Computed values

compound	space group	theory	remark	net moment per formula unit [μB]
PbCu2(TeO3)2Cl2	P21	r2SCAN+U	-	0.00
calcite-type FeBO3	R-3c	AM05	not the ground state	4.64
EuMgBi2	I4/mmm	PBEsol+SOC	another spin order may be lower	6.84
InF₃	R3̄c	r2SCAN	-	0.00
MgMnF₄	C2/c	HISS	other calculations of this phase find no net moment	5.00
Ta₃V₄Sn	P4/mmm	r2SCAN	-	0.00
Mn(SO₄)F	P1̄	r2SCAN+U	-	4.00
MgInN	P4/nmm	r2SCAN+rVV10	-	0.00
Dy₂Rh₃Si	R3̄m	r2SCAN	4f moments left out	0.00
V₄C₂N	P6₃/mmc	r2SCAN	-	0.00
Cs₂Mo₃O₁₀	C2/c	r2SCAN	-	0.00
Na₂TlPuI₆	R3	r2SCAN+U	-	5.0